{"formula": "Cr2Pd3Pt3", "sg": "Fmmm", "xc": "GGA-PBEsol", "conventional cell volume [Å³]": 454.4, "number of atoms in the cell": 32}
{"formula": "FeNiZn2", "sg": "P4/mmm", "xc": "BLYP", "conventional cell volume (4 atoms) [Å³]": 52.50}
{"formula": "Ti4N5", "sg": "I4/m", "xc": "GFN1-xTB (tight binding)", "conventional cell volume (Z = 2) [Å³]": 168.9}
{"formula": "BiSb", "sg": "P63mc", "xc": "PET-OMat-S (machine-learned potential)", "conventional cell volume [Å³]": 165.4, "number of formula units Z": 2, "volume per atom [Å³]": 41.36}
{"formula": "HfWSi2C4", "sg": "P3m1", "xc": "PET-MAD-S 1.6 (machine-learned potential)", "conventional cell volume (8 atoms) [Å³]": 98.13}
{"formula": "ε-HFeO2", "sg": "Pmn21", "xc": "SevenNet-0 (machine-learned potential)", "conventional cell volume [Å³]": 68.85, "number of formula units Z": 2}
{"formula": "KNa2ZnH5", "sg": "Immm", "xc": "GGA-PBEsol", "conventional cell volume [Å³]": 229.0, "number of formula units Z": 2}
{"formula": "ordered K0.5Rb1.5PdO2", "sg": "Cm", "xc": "r²SCAN", "conventional cell volume (20 atoms) [Å³]": 349.7}
{"formula": "CuAu-ordered In0.5Ga0.5P", "xc": "PBEsol+D3", "conventional cell volume (4 atoms) [Å³]": 89.88, "volume per atom [Å³]": 22.47}
{"formula": "Ta2C", "sg": "I4/mcm", "xc": "GGA-PBEsol", "conventional cell volume (Z = 4) [Å³]": 152.5}
{"formula": "Y3GaN", "sg": "Pm-3m", "xc": "r²SCAN", "conventional cell volume (5 atoms) [Å³]": 106.2}
{"formula": "FeB3", "sg": "C2/m", "xc": "r²SCAN", "conventional cell volume [Å³]": 118.7, "number of atoms in the cell": 16, "volume per atom [Å³]": 7.420}